When lead zirconate [I4/mcm, #140] is calculated with r2SCAN, the electrons per atom (filled shells, O 2p) is 4.9 and the band centre from the valence band top (filled shells, O 2p) is -2.28 eV.
When ordered PbZr₀.₆₂₅Ti₀.₃₇₅O₃ [Pm, #6] is calculated with r2SCAN, the electrons per atom (filled shells, Pb 6s) is 1.8, the band centre from the valence band top (filled shells, Pb 6s) is -5.60 eV, the electrons per atom (filled shells, Pb 6p) is 0.9, the band centre from the valence band top (filled shells, Pb 6p) is -3.10 eV, the electrons per atom (filled shells, Zr 4d) is 1.8 and the band centre from the valence band top (filled shells, Zr 4d) is -3.44 eV.
When InZn₂Zr₄ [Cc, #9] is calculated with r2SCAN, the electrons per atom (filled shells, Zr 4d) is 3.3, the band centre from the Fermi level (filled shells, Zr 4d) is -1.42 eV, the electrons per atom (filled shells, Zn 3d) is 9.9, the band centre from the Fermi level (filled shells, Zn 3d) is -7.22 eV, the electrons per atom (filled shells, In 5s) is 1.2 and the band centre from the Fermi level (filled shells, In 5s) is -5.83 eV.
We ran r²SCAN+rVV10 on SrPtBi3 [Pmn21] and found that its electrons per atom (filled shells, Pt 5d) is 9.1, its band centre from the Fermi level (filled shells, Pt 5d) is -3.52 eV, its electrons per atom (filled shells, Bi 6s) is 1.9, its band centre from the Fermi level (filled shells, Bi 6s) is -11.17 eV, its electrons per atom (filled shells, Bi 6p) is 3.5 and its band centre from the Fermi level (filled shells, Bi 6p) is -3.02 eV.
When ZnMg₁₄CuO₁₆ [Pmmm, #47] is calculated with r²SCAN+U, the electrons per atom (filled shells, Cu 3d) is 9.2, the band centre from the valence band top (filled shells, Cu 3d) is -3.76 eV, the electrons per atom (filled shells, Zn 3d) is 9.9, the band centre from the valence band top (filled shells, Zn 3d) is -5.37 eV, the electrons per atom (filled shells, O 2p) is 5.5 and the band centre from the valence band top (filled shells, O 2p) is -2.96 eV.
We ran r²SCAN+rVV10 on Na4Ac3NpS8 [R-3m] and found that its electrons per atom (filled shells, S 3p) is 4.8 and its band centre from the valence band top (filled shells, S 3p) is -2.64 eV.
When CsSrI3 [Cmcm] is calculated with r²SCAN+rVV10, the electrons per atom (filled shells, Cs 5p) is 6.0, the band centre from the valence band top (filled shells, Cs 5p) is -7.06 eV, the electrons per atom (filled shells, I 5p) is 5.7 and the band centre from the valence band top (filled shells, I 5p) is -0.90 eV.
When bismuth trifluoride [Cmcm, #63] is calculated with r2SCAN, the electrons per atom (filled shells, Bi 6s) is 1.9, the band centre from the valence band top (filled shells, Bi 6s) is -6.78 eV, the electrons per atom (filled shells, Bi 6p) is 0.9, the band centre from the valence band top (filled shells, Bi 6p) is -3.64 eV, the electrons per atom (filled shells, F 2p) is 5.6 and the band centre from the valence band top (filled shells, F 2p) is -2.28 eV.
We ran r2SCAN on Zn₂La₄N [C2/m, #12] and found that its electrons per atom (filled shells, La 5d) is 2.2, its band centre from the Fermi level (filled shells, La 5d) is -1.40 eV, its electrons per atom (filled shells, La 4f) is 0.1, its band centre from the Fermi level (filled shells, La 4f) is -1.45 eV, its electrons per atom (filled shells, Zn 3d) is 9.9 and its band centre from the Fermi level (filled shells, Zn 3d) is -7.14 eV.
When Zr₂ON₂ [Cc, #9] is calculated with r2SCAN, the electrons per atom (filled shells, Zr 4d) is 1.9, the band centre from the valence band top (filled shells, Zr 4d) is -3.01 eV, the electrons per atom (filled shells, O 2p) is 4.9, the band centre from the valence band top (filled shells, O 2p) is -3.65 eV, the electrons per atom (filled shells, N 2p) is 4.2 and the band centre from the valence band top (filled shells, N 2p) is -1.90 eV.
We ran r2SCAN on Zn₁₁AgCa [C2/m, #12] and found that its electrons per atom (filled shells, Ag 4d) is 9.8, its band centre from the Fermi level (filled shells, Ag 4d) is -5.67 eV, its electrons per atom (filled shells, Zn 3d) is 10 and its band centre from the Fermi level (filled shells, Zn 3d) is -7.68 eV.
When Ni₃CoY₂As₄ [P4̄m2, #115] is calculated with r2SCAN, the electrons per atom (filled shells, As 4s) is 1.6, the band centre from the Fermi level (filled shells, As 4s) is -12.16 eV, the electrons per atom (filled shells, As 4p) is 3.8 and the band centre from the Fermi level (filled shells, As 4p) is -4.66 eV.
We ran r²SCAN+rVV10 on AuK₂As [Cmcm, #63] and found that its electrons per atom (filled shells, K 3p) is 6.0, its band centre from the valence band top (filled shells, K 3p) is -14.71 eV, its electrons per atom (filled shells, Au 5d) is 9.7, its band centre from the valence band top (filled shells, Au 5d) is -3.82 eV, its electrons per atom (filled shells, As 4s) is 1.7 and its band centre from the valence band top (filled shells, As 4s) is -9.98 eV.
When Ir₇Lu₄Ge₆ [Im3̄m, #229] is calculated with r2SCAN, the electrons per atom (filled shells, Ge 4s) is 1.3, the band centre from the Fermi level (filled shells, Ge 4s) is -9.59 eV, the electrons per atom (filled shells, Ge 4p) is 2.9 and the band centre from the Fermi level (filled shells, Ge 4p) is -3.94 eV.
When NaMnSn2Cl8 [P2/m] is calculated with r²SCAN+U+rVV10, the electrons per atom (filled shells, Mn 3d) is 5.2, the band centre from the Fermi level (filled shells, Mn 3d) is -3.79 eV, the electrons per atom (filled shells, Sn 5s) is 1.8, the band centre from the Fermi level (filled shells, Sn 5s) is -5.20 eV, the electrons per atom (filled shells, Sn 5p) is 1.4 and the electrons per atom (filled shells, Cl 3p) is 5.5.
We ran r2SCAN on Rh₆Fe₅Cr [Immm, #71] and found that its electrons per atom (filled shells, Cr 3d) is 4.9, its band centre from the Fermi level (filled shells, Cr 3d) is -2.19 eV, its electrons per atom (filled shells, Fe 3d) is 6.4, its band centre from the Fermi level (filled shells, Fe 3d) is -3.96 eV, its electrons per atom (filled shells, Rh 4d) is 8.4 and its band centre from the Fermi level (filled shells, Rh 4d) is -3.19 eV.
When Pt4Cu2Ga [P1] is calculated with r2SCAN, the electrons per atom (filled shells, Ga 4p) is 2.3 and the band centre from the Fermi level (filled shells, Ga 4p) is -4.83 eV.
When IrCoV [P6₃/mmc, #194] is calculated with r2SCAN, the electrons per atom (filled shells, V 3d) is 3.9, the band centre from the Fermi level (filled shells, V 3d) is -2.85 eV, the electrons per atom (filled shells, Co 3d) is 7.8, the band centre from the Fermi level (filled shells, Co 3d) is -2.79 eV, the electrons per atom (filled shells, Ir 5d) is 7.9 and the band centre from the Fermi level (filled shells, Ir 5d) is -4.08 eV.
We ran r²SCAN+U on MnInTaO6 [P42nm] and found that its electrons per atom (filled shells, Ta 5d) is 2.3, its band centre from the valence band top (filled shells, Ta 5d) is -4.08 eV, its electrons per atom (filled shells, O 2p) is 4.9 and its band centre from the valence band top (filled shells, O 2p) is -2.81 eV.
When Ga₄AgBa₂Si₃ [P4̄m2, #115] is calculated with r2SCAN, the electrons per atom (filled shells, Ga 4p) is 2.3, the band centre from the Fermi level (filled shells, Ga 4p) is -3.70 eV, the electrons per atom (filled shells, Si 3p) is 3.0 and the band centre from the Fermi level (filled shells, Si 3p) is -3.49 eV.
When PuTh₂S₃ [C2/m, #12] is calculated with r2SCAN, the electrons per atom (filled shells, S 3p) is 4.2 and the band centre from the Fermi level (filled shells, S 3p) is -5.20 eV.
We ran r2SCAN on La2RuCu3Ga4 [P-4m2] and found that its electrons per atom (filled shells, Cu 3d) is 9.7, its band centre from the Fermi level (filled shells, Cu 3d) is -3.37 eV, its electrons per atom (filled shells, Ga 4s) is 1.2, its band centre from the Fermi level (filled shells, Ga 4s) is -6.47 eV, its electrons per atom (filled shells, Ga 4p) is 2.3 and its band centre from the Fermi level (filled shells, Ga 4p) is -2.60 eV.
We ran r2SCAN on Ni9GaSb2 [P4/mmm] and found that its electrons per atom (filled shells, Ni 3d) is 8.9, its band centre from the Fermi level (filled shells, Ni 3d) is -2.01 eV, its electrons per atom (filled shells, Ga 4s) is 1.3, its band centre from the Fermi level (filled shells, Ga 4s) is -7.56 eV, its electrons per atom (filled shells, Ga 4p) is 2.5 and its band centre from the Fermi level (filled shells, Ga 4p) is -4.34 eV.
We ran r²SCAN+U on wolframite-type manganese molybdate [P2/c, #13] and found that its electrons per atom (filled shells, Mn 3d) is 5.1, its band centre from the valence band top (filled shells, Mn 3d) is -2.30 eV, its electrons per atom (filled shells, Mo 4d) is 3.3, its band centre from the valence band top (filled shells, Mo 4d) is -5.17 eV, its electrons per atom (filled shells, O 2p) is 4.9 and its band centre from the valence band top (filled shells, O 2p) is -3.68 eV.
When Pt8GaSi2 [C2/m] is calculated with r2SCAN, the electrons per atom (filled shells, Si 3p) is 2.7 and the band centre from the Fermi level (filled shells, Si 3p) is -5.54 eV.
We ran r²SCAN+rVV10 on Y₂GeTe₄ [C2/m, #12] and found that its electrons per atom (filled shells, Te 5p) is 4.5 and its band centre from the valence band top (filled shells, Te 5p) is -1.96 eV.
We ran r2SCAN on HgAg₂GeSeS₃ [Cm, #8] and found that its electrons per atom (filled shells, Ag 4d) is 9.8, its band centre from the valence band top (filled shells, Ag 4d) is -3.20 eV, its electrons per atom (filled shells, Hg 5d) is 10, its band centre from the valence band top (filled shells, Hg 5d) is -6.79 eV, its electrons per atom (filled shells, Ge 4s) is 1.2 and its band centre from the valence band top (filled shells, Ge 4s) is -10.46 eV.
When VAlMgS₄ [Imma, #74] is calculated with r2SCAN, the electrons per atom (filled shells, Al 3p) is 1.7, the electrons per atom (filled shells, V 3d) is 3.5, the band centre from the valence band top (filled shells, V 3d) is -1.60 eV, the electrons per atom (filled shells, S 3p) is 4.9 and the band centre from the valence band top (filled shells, S 3p) is -2.81 eV.
We ran r²SCAN+rVV10 on InCd₂CsCl₆ [Cmcm, #63] and found that its electrons per atom (filled shells, In 5p) is 0.8, its electrons per atom (filled shells, Cl 3p) is 5.6 and its band centre from the valence band top (filled shells, Cl 3p) is -2.37 eV.
We ran r2SCAN on SrCdZnO3 [P21/m] and found that its electrons per atom (filled shells, Cd 4d) is 9.9, its band centre from the valence band top (filled shells, Cd 4d) is -6.95 eV, its electrons per atom (filled shells, Zn 3d) is 9.9, its band centre from the valence band top (filled shells, Zn 3d) is -4.98 eV, its electrons per atom (filled shells, O 2p) is 5.3 and its band centre from the valence band top (filled shells, O 2p) is -2.00 eV.
We ran r2SCAN on Ba2NiPdN [P4/mmm] and found that its electrons per atom (filled shells, N 2p) is 4.4 and its band centre from the Fermi level (filled shells, N 2p) is -3.71 eV.
We ran r2SCAN on Hf₅N₄ [I4/m, #87] and found that its electrons per atom (filled shells, Hf 5d) is 2.6, its band centre from the Fermi level (filled shells, Hf 5d) is -3.62 eV, its electrons per atom (filled shells, N 2p) is 4.1 and its band centre from the Fermi level (filled shells, N 2p) is -5.64 eV.